r2SCAN run on K2AgPS4 (I-4) finished: unit-cell volume (16 atoms) = 412.3 Å³, volume per atom = 25.77 Å³
PET-OMAD-S+D3(BJ) (machine-learned potential) run on ScVO4 (P2/c) finished: unit cell volume = 118.0 Å³, number of atoms in the cell = 12
r2SCAN+rVV10 run on triclinic Cu₂Cs₂Sb₂Se₅ (P1̄, triclinic) finished: conventional cell volume (22 atoms) = 663.7 Å³
PBE run on tetragonal Fe₄TmC₄ (P4₂/nmc, tetragonal) finished: unit-cell volume (18 atoms) = 161.1 Å³
vdW-DF3-opt2 run on TaCl3 (C2/m) finished: conventional cell volume (16 atoms) = 363.4 Å³
PET-MAD-S 1.6 (machine-learned potential) run on rhombohedral SnCdSSe (R3̄m, rhombohedral) finished: cell volume (hexagonal axes) = 568.7 Å³, number of atoms in the cell = 24, volume per atom = 23.70 Å³
PBEsol run on rhombohedral NbTaNa₂O₆ (R3, rhombohedral) finished: unit cell volume (hexagonal axes) = 356.7 Å³, number of atoms in the cell = 30
r2SCAN run on tetragonal GaPt₉Sc₂ (P4/mmm, tetragonal) finished: volume of the unit cell (Z = 1) = 185.6 Å³, volume per atom = 15.47 Å³
AM05 run on cubic AgSrBaP (F4̄3m, cubic) finished: unit cell volume (Z = 4) = 453.8 Å³
MACE-MPA-0 (machine-learned potential) run on Sn6C5Ge (P31m) finished: unit cell volume (Z = 1) = 217.2 Å³, volume per atom = 18.10 Å³
SevenNet-0 (machine-learned potential) run on cubic NiCsF₃ (Pm3̄m, cubic) finished: unit cell volume = 76.37 Å³, number of atoms in the cell = 5
PBEsol run on tetragonal CrZrN₂ (P4/mmm, tetragonal) finished: conventional cell volume = 42.12 Å³, number of formula units Z = 1
revTPSS run on hexagonal SnGa₂ (P6₃/mmc, hexagonal) finished: cell volume = 124.5 Å³, number of formula units Z = 2
SG4 run on orthorhombic Cd₃BeSe₂Te₂ (Fmm2, orthorhombic) finished: cell volume = 882.9 Å³, number of formula units Z = 4, volume per atom = 27.59 Å³
EAM (force field) run on monoclinic Cu₉PtAg₂Ni₃ (Cm, monoclinic) finished: cell volume = 381.2 Å³, number of atoms in the cell = 30, volume per atom = 12.71 Å³
r2SCAN+U+rVV10 run on triclinic Mn₄F₁₁ (P1, triclinic) finished: cell volume = 197.7 Å³, number of atoms in the cell = 15
SevenNet-0 (machine-learned potential) run on tetragonal Pd₈Mn (I4/mmm, tetragonal) finished: volume of the conventional unit cell = 274.8 Å³, number of atoms in the cell = 18, volume per atom = 15.27 Å³
PET-OMAD-S (machine-learned potential) run on trigonal Zn₃CdS₂Se₂ (P3m1, trigonal) finished: unit cell volume = 176.6 Å³, number of formula units Z = 1
PBE run on rhombohedral AlGa₂In₂P₅ (R3m, rhombohedral) finished: unit cell volume (hexagonal axes) = 692.5 Å³, number of atoms in the cell = 30
MACE-MPA-0 (machine-learned potential) run on orthorhombic YbLaO₃ (Pnma, orthorhombic) finished: conventional cell volume (20 atoms) = 301.7 Å³, volume per atom = 15.08 Å³
r2SCAN+rVV10 run on monoclinic Bi₂Au₂Ba (P2₁/m, monoclinic) finished: volume of the conventional unit cell (Z = 2) = 284.3 Å³
r2SCAN run on tetragonal Co₈Nb (I4/mmm, tetragonal) finished: conventional cell volume (Z = 2) = 206.7 Å³
r2SCAN+rVV10 run on monoclinic LaSb₃ (C2/m, monoclinic) finished: unit-cell volume = 479.2 Å³, number of atoms in the cell = 16
r2SCAN run on monoclinic BiLuO₄ (P2/c, monoclinic) finished: unit cell volume = 152.4 Å³, number of atoms in the cell = 12
r2SCAN run on tetragonal ZnGeO₂ (P4/nmm, tetragonal) finished: volume of the unit cell = 117.3 Å³, number of formula units Z = 2
r2SCAN run on tetragonal SnFe₇ (I4/mmm, tetragonal) finished: unit cell volume = 204.2 Å³, number of formula units Z = 2
vdW-DF-cx run on tetragonal BiAgOSe (P4/nmm, tetragonal) finished: cell volume (Z = 2) = 149.1 Å³
PBEsol run on TaMo2N3 (P-6m2) finished: volume of the unit cell = 120.9 Å³, number of atoms in the cell = 12, volume per atom = 10.08 Å³
PBEsol run on cubic Sn₃BaSb₄ (Pm3̄m, cubic) finished: unit-cell volume = 252.4 Å³, number of formula units Z = 1
r2SCAN run on galena (PbS) (Fm-3m) finished: unit-cell volume (8 atoms) = 212.6 Å³
r2SCAN run on CaHAsO4 (P1) finished: cell volume (28 atoms) = 338.2 Å³
r2SCAN run on trigonal S (P3₁21, trigonal) finished: unit-cell volume = 80.65 Å³, number of atoms in the cell = 3